We ran r²SCAN on HfMnC (space group P-62m) and found that its unit-cell volume is 99.54 Å³ and its number of formula units Z is 3.
We ran PBE on Cs2PbMgBr6 (space group Pmm2) and found that its unit-cell volume (Z = 1) is 375.3 Å³ and its volume per atom is 37.53 Å³.
When HfAu (space group P4/nmm) is calculated with PET-OMAD-S (machine-learned potential), the unit-cell volume is 75.30 Å³ and the number of formula units Z is 2.
We ran PET-MAD-S 1.6 (machine-learned potential) on ScTiN2 (space group Pmmn) and found that its unit-cell volume (Z = 2) is 82.87 Å³.
We ran r²SCAN+rVV10 on Tl3GaSb4 (space group I-43m) and found that its unit-cell volume is 443.8 Å³, its number of formula units Z is 2 and its volume per atom is 27.74 Å³.
When Al4P3N (space group P-43m) is calculated with SevenNet-l3i5 (machine-learned potential), the unit-cell volume (8 atoms) is 141.7 Å³.
When HfSeS (space group C2/m) is calculated with r²SCAN+rVV10, the unit-cell volume is 294.7 Å³ and the number of formula units Z is 4.
When alpha-V4As3 is calculated with r²SCAN, the unit-cell volume is 859.6 Å³ and the number of atoms in the cell is 56.
We ran PBEsol on Nb2MoSe (space group P4/nmm) and found that its unit-cell volume is 141.0 Å³, its number of atoms in the cell is 8 and its volume per atom is 17.62 Å³.
When CdHgSSe (space group Pmm2) is calculated with PBE, the unit-cell volume is 113.7 Å³ and the number of formula units Z is 1.
When Ti6In2N (space group P4/mmm) is calculated with r²SCAN, the unit-cell volume (9 atoms) is 147.3 Å³ and the volume per atom is 16.37 Å³.
We ran MACE-MPA-0 (machine-learned potential) on Li2ErIn (space group Fm-3m) and found that its unit-cell volume (16 atoms) is 315.3 Å³.